Calculated properties

crystal  symmetry  method  result
IrSiS  No. 14  r²SCAN  rms displacement along one axis (Si, 0 K) 4.2 pm; rms displacement along one axis (Si, 300 K) 6.0 pm; rms displacement along one axis (S, 0 K) 4.3 pm; rms displacement along one axis (S, 300 K) 6.1 pm; rms displacement along one axis (Ir, 0 K) 2.6 pm; rms displacement along one axis (Ir, 300 K) 5.1 pm
BaYCuS3  Cmcm  r²SCAN  rms displacement along one axis (Ba, 0 K) 4.1 pm; rms displacement along one axis (Ba, 300 K) 10.9 pm